Simulation summary

Formula & Space group & Method & Remark & Minimum vertical separation between the two lowest conduction bands near the CBM (HSE06) [eV] \\
\hline
ordered Mg$_{0.25}$Zn$_{0.75}$O & Pm$\bar{3}$m, No. 221 & HSE & or more & 3.00 \\